DFT results

r²SCAN predicts that SrPd2Sb2 (P4/nmm) has a unit cell volume of 234.6 Å³, a number of atoms in the cell of 10 and a volume per atom of 23.46 Å³. r2SCAN+U predicts that CuMg32V7O40 (P4/m) has a unit cell volume of 758.4 Å³ and a number of formula units Z of 1. r²SCAN gives LaTiClF6 (Pnma) a conventional cell volume (36 atoms) of 587.2 Å³. MACE-MPA-0 (machine-learned potential) gives orthorhombic Al2 In1 N4 Sc1 (Cmmm) a unit cell volume of 168.8 Å³, a number of atoms in the cell of 16 and a volume per atom of 10.55 Å³.